DFT results

La6Pb3O2 [I4/mmm, No. 139] / DFT (PBEsol) / frequency of the lowest Γ-point optical mode (negative values denote imaginary frequencies) 35.00 cm-1
Bi6HfO8(PO4)2 [C2] / r2SCAN meta-GGA / average volume per atom 14.3 Å³ per atom
CeAcB12 [P4/mmm, No. 123] / r2SCAN meta-GGA / magnitude of m_s(Ce) with SOC 0.99 μB
orthorhombic Zr3N4 / r2SCAN meta-GGA / √⟨u²⟩ per Cartesian component for Zr at 298 K 0.063 Å / √⟨u²⟩ per Cartesian component for N at 298 K 0.069 Å